First-principles data

With PET-OMat-S (machine-learned potential), we obtain for ordered Sn₀.₅Ge₀.₅Se [Cm, monoclinic] a cell volume V (8 atoms) of 209.2 Å³ and a volume per atom of 26.14 Å³.

Calculations on MnV₄O₅ [C2/m, monoclinic] with r²SCAN+U yield a cell volume V (Z = 2) of 204.0 Å³ and a volume per atom of 10.20 Å³.

Calculations on URhSb [F-43m] with r2SCAN yield a conventional cell volume (12 atoms) of 282.4 Å³ and a volume per atom of 23.53 Å³.

With r2SCAN, we obtain for Sc4PS4 [I4/m] a cell volume V (Z = 2) of 357.6 Å³.

Calculations on Ca2Ni12As7 [P-6] with r2SCAN yield a conventional cell volume of 285.6 Å³ and a number of formula units Z of 1.

Calculations on MgFeO₂ [Pmma, orthorhombic] with r²SCAN+U yield a unit cell volume of 78.64 Å³ and a number of formula units Z of 2.

With PBEsol, we obtain for BaPbTi2O6 [Pmm2] a unit cell volume of 126.5 Å³, a number of formula units Z of 1 and a volume per atom of 12.65 Å³.

Calculations on In4P3As [P-43m] with PET-OMat-S+D3(BJ) (machine-learned potential) yield a volume of the unit cell (8 atoms) of 210.4 Å³.

Calculations on CrB-type YGe [Cmcm, orthorhombic] with MS-B86bl yield a unit cell volume (Z = 4) of 181.8 Å³.

With PBEsol, we obtain for Nb₁₂Al₅SiC₆ [P6̄2m, hexagonal] a unit cell volume of 339.2 Å³, a number of atoms in the cell of 24 and a volume per atom of 14.13 Å³.

Calculations on PbCaHf₂O₆ [I4̄2m, tetragonal] with MACE-MPA-0 (machine-learned potential) yield a conventional cell volume of 273.1 Å³, a number of formula units Z of 2 and a volume per atom of 13.65 Å³.

With LDA, we obtain for cubic PbHfO₃ [Pm3̄m, cubic] a volume of the conventional unit cell of 68.06 Å³ and a number of formula units Z of 1.

With PET-MAD-S 1.6 (machine-learned potential), we obtain for W [Im-3m] a conventional cell volume of 31.87 Å³ and a number of atoms in the cell of 2.

Calculations on In₄AsS₃ [I4/mmm, tetragonal] with r2SCAN yield a cell volume V (Z = 2) of 357.9 Å³.

Calculations on Mn₂Fe [I4/mmm, tetragonal] with r2SCAN yield a volume of the conventional unit cell of 77.94 Å³ and a number of atoms in the cell of 6.

With LDA, we obtain for Mg3S2Se [I-4m2] a cell volume (Z = 2) of 282.5 Å³ and a volume per atom of 23.54 Å³.

With revM06, we obtain for CsPO₂ [P3₁21, trigonal] a volume of the unit cell of 274.7 Å³ and a number of formula units Z of 3.

Calculations on trigonal Se with rev-vdW-DF2 (remark: doubtful: it relaxed to a cell whose proportions differ from the given one's by over 8%) yield a unit cell volume (3 atoms) of 75.66 Å³ and a volume per atom of 25.22 Å³.

Calculations on Mg₇V₂O₉ [P3̄1m, trigonal] with PBE yield a unit cell volume of 173.9 Å³ and a number of atoms in the cell of 18.

With r²SCAN+rVV10, we obtain for Ca₂MnO₄ [Cmce, orthorhombic] a cell volume V (28 atoms) of 318.4 Å³.

Calculations on Au2ZnGeS4 [Pmn21] with PET-OMAD-S (machine-learned potential) yield a unit cell volume of 331.3 Å³ and a number of formula units Z of 2.

Calculations on Ca₃O₂Se [P3̄m1, trigonal] with PBEsol yield a unit cell volume of 102.1 Å³, a number of formula units Z of 1 and a volume per atom of 17.02 Å³.

Calculations on ScTa [P3̄m1, trigonal] with PBE yield a volume of the conventional unit cell of 82.54 Å³ and a number of atoms in the cell of 4.

With r2SCAN, we obtain for NbPdSi [P6̄2m, hexagonal] a volume of the unit cell of 136.0 Å³ and a number of atoms in the cell of 9.